r2SCAN+rVV10 predicts that rhombohedral diindium triselenide (In2Se3) (space group R$\bar{3}$c) has a phonon entropy at 50 K of 31.0 J/(mol K), a phonon entropy at 100 K of 82.0 J/(mol K), a phonon entropy at 200 K of 155.0 J/(mol K), a phonon entropy at 298 K of 202.5 J/(mol K), a phonon entropy at 600 K of 288.0 J/(mol K) and a phonon entropy at 1000 K of 351.0 J/(mol K). When In2Se3 (SOL-A) is measured, the standard entropy is 48.1 cal/(mol K) (298 K).
r²SCAN gives Ca8N (space group Fm-3m) a ΔE$_{hull}$ of 51 meV per atom, a crystal binding energy relative to isolated atoms of 2.63 eV/atom, a DOS at E$_{F}$ of 0.73 per eV per atom, a bare electronic specific heat coefficient γ of 15.39 mJ/(mol K²) and a ρ$_{calc}$ of 1.73 g/cc.
r2SCAN+rVV10 gives hexagonal KSnSb (space group P6$_{3}$mc) an isochoric molar heat capacity at 50 K of 39.0 J/(mol K), an isochoric molar heat capacity at 100 K of 60.9 J/(mol K), an isochoric molar heat capacity at 200 K of 70.8 J/(mol K), an isochoric molar heat capacity at 298 K of 72.9 J/(mol K), an isochoric molar heat capacity at 600 K of 74.4 J/(mol K) and an isochoric molar heat capacity at 1000 K of 74.7 J/(mol K).
r²SCAN gives tetragonal Mo$_{8}$Fe (space group I4/mmm) a ΔE$_{hull}$ of 71 meV per atom, a crystal binding energy relative to isolated atoms of 5.45 eV/atom, a DOS at E$_{F}$ of 0.51 per eV per atom, a bare electronic specific heat coefficient γ of 10.80 mJ/(mol K²) and a ρ$_{calc}$ of 9.93 g/cc.
PBEsol+DMFT gives Ru2NiAl (space group Fm-3m) a γ of 15.988 mJ/(mol K²).
r²SCAN predicts that tetragonal RhPt$_{6}$Al (space group P4/mmm) has a ΔE$_{hull}$ of 38 meV per atom, a crystal binding energy relative to isolated atoms of 5.73 eV/atom, a DOS at E$_{F}$ of 1.07 per eV per atom, a bare electronic specific heat coefficient γ of 20.24 mJ/(mol K²), a ρ$_{calc}$ of 18.12 g/cc and an energy of formation including the spin-orbit interaction of -0.331 eV/atom.
PBEsol+DMFT gives orthorhombic CaIrRh (space group Imma) a γ of 6.912 mJ/(mol K²).
r2SCAN+rVV10 gives Dy(OH)2Cl (space group P21/m) a phonon entropy at 50 K of 9.0 J/(mol K), a phonon entropy at 100 K of 30.0 J/(mol K), a phonon entropy at 200 K of 72.6 J/(mol K), a phonon entropy at 298 K of 108.6 J/(mol K), a phonon entropy at 600 K of 187.2 J/(mol K) and a phonon entropy at 1000 K of 252.0 J/(mol K).